* C17H38N4O3 [P1]: r2SCAN+rVV10 shifted to the HSE06 gap photon energy hν at the 1 per micron onset of direct absorption 5.78 eV, calculated onset–gap separation (E_onset − E_gap) 0.06 eV, photon energy hν at the 10 per micron onset of direct absorption 5.80 eV, α at 589 nm (direct transitions only) 0.00 per μm, ideal PCE at 0.5 μm absorber thickness (direct transitions only) 0.0 %